crystal & space group & theory & result \\
\hline
Zr$_{5}$Ga$_{2}$Sb$_{2}$ & Cmce & r²SCAN & elastic constant (C11) 201 GPa; elastic constant (C12) 64.2 GPa; elastic constant (C13) 63.3 GPa; elastic constant (C22) 206 GPa; elastic constant (C23) 62.9 GPa; elastic constant (C33) 204 GPa \\
La2NiZn & Fm-3m & r²SCAN & volume 24.3 Å³ per atom \\